{"compound": "In3AlSb4", "space_group": "Pmm2", "method": "r2SCAN", "unit-cell volume [Å³]": 269.2, "number of formula units Z": 1, "volume per atom [Å³]": 33.65}
{"compound": "NbWVO₉", "space_group": "P3m1, No. 156", "method": "HSE06", "unit-cell volume [Å³]": 166.9, "number of formula units Z": 1}